DFT results

Formula; Space group; Case; Method; Lattice specific heat C_v at 298 K (harmonic phonons, ML potential) [J/(mol K)]
O₃PbRb₂; Cmc2₁; -; a learned potential, harmonic, at constant volume, on a structure that the potential relaxed and DFT didn't; 131.4
AsIn₃S₂; Pmn2₁; -; a learned potential, harmonic, at constant volume, on a structure that the potential relaxed and DFT didn't; 139.2
GdGe₃₀LiSe₈Te₂₄; Cm; element: Li; a learned potential, harmonic, at constant volume, without any electrons' part, on a structure that the potential relaxed and DFT didn't; 1555
In7HfV7O28(CO4); Cm; -; a learned potential, harmonic, at constant volume, without any electrons' part, on a structure that the potential relaxed and DFT didn't; 859
F₆NbSn; Cmce; -; PET-MAD, harmonic, at constant volume, on a structure that the potential relaxed and DFT didn't; 170.4
CaMgF4; P21/c; -; a learned potential, harmonic, at constant volume, on a structure that the potential relaxed and DFT didn't; 124.8
CaCrO₇P₂; P2₁/c; element: Ca; a learned potential, harmonic, at constant volume, on a structure that the potential relaxed and DFT didn't; 178
MgSi₅; P31m; -; PET-MAD, harmonic, at constant volume, on a structure that the potential relaxed and DFT didn't; 123.6
EuO₄PrTi; Cc; -; PET-OMat, harmonic, at constant volume, on a structure that the potential relaxed and DFT didn't; 148.4
Te₄Zr₅; I4/m; -; a learned potential, harmonic, at constant volume, without any electrons' part, on a structure that the potential relaxed and DFT didn't; 214.2
InN₆Ta₃; Ia3̄; -; PET-MAD, harmonic, at constant volume, on a structure that the potential relaxed and DFT didn't; 186
Ga4N3; C2/m; -; a learned potential, harmonic, at constant volume, without any electrons' part, on a structure that the potential relaxed and DFT didn't; 137.2
Te₃TmZr₂; P6̄2m; element: Te; a learned potential, harmonic, at constant volume, on a structure that the potential relaxed and DFT didn't; 144.0
CuOSc; R3; -; PET-MAD, harmonic, at constant volume, on a structure that the potential relaxed and DFT didn't; 63.3
GaLuO; P4/nmm; -; PET-MAD, harmonic, at constant volume, on a structure that the potential relaxed and DFT didn't; 65.7
silicon pyrophosphate (SiP2O7); C2/c; -; a learned potential, harmonic, at constant volume, without any electrons' part, on a structure that the potential relaxed and DFT didn't; 139
NbO₆SrV; P2₁/c; -; PET-MAD, harmonic, at constant volume, on a structure that the potential relaxed and DFT didn't; 171.0
BHf₃N₅; Pbam; -; PET-MAD, harmonic, at constant volume, on a structure that the potential relaxed and DFT didn't; 153.9
Cd₃Pr₂Sb₄; Pc; -; a learned potential, harmonic, at constant volume, without any electrons' part, on a structure that the potential relaxed and DFT didn't; 218.7
GeMnN₅Si₂; P1̄; -; PET-OMat, harmonic, at constant volume, on a structure that the potential relaxed and DFT didn't; 140.4
NiIn2O5; C2/m; -; PET-MAD, harmonic, at constant volume, on a structure that the potential relaxed and DFT didn't; 148.8
Co2NbSi; P63/mmc; -; PET-MAD, harmonic, at constant volume, on a structure that the potential relaxed and DFT didn't; 88.8
Hg₂O₃Zn; Pc; -; PET-MAD, harmonic, at constant volume, on a structure that the potential relaxed and DFT didn't; 126.0
Hf₁₅MnO₃₂; P1; -; a learned potential, harmonic, at constant volume, on a structure that the potential relaxed and DFT didn't; 888
CoPtGa2O6; Pnnm; -; PET-OMat, harmonic, at constant volume, on a structure that the potential relaxed and DFT didn't; 190
InTe₃V; P2₁/m; -; PET-OMat, harmonic, at constant volume, on a structure that the potential relaxed and DFT didn't; 120.5
Nb₅PbZr₂; P4/mmm; -; a learned potential, harmonic, at constant volume, on a structure that the potential relaxed and DFT didn't; 191.2
InNbO3; Pca21; -; PET-MAD, harmonic, at constant volume, on a structure that the potential relaxed and DFT didn't; 101.5
Co3Si5; R-3m; -; PET-MAD, harmonic, at constant volume, on a structure that the potential relaxed and DFT didn't; 169.6
Au₃Ni₂Y; C222₁; -; PET-MAD, harmonic, at constant volume, on a structure that the potential relaxed and DFT didn't; 144.0
C₆F₃₆P₂Sr; R3̄; -; a learned potential, harmonic, at constant volume, without any electrons' part, on a structure that the potential relaxed and DFT didn't; 725
AgO₅TiV; P2₁/c; -; PET-MAD, harmonic, at constant volume, on a structure that the potential relaxed and DFT didn't; 154.4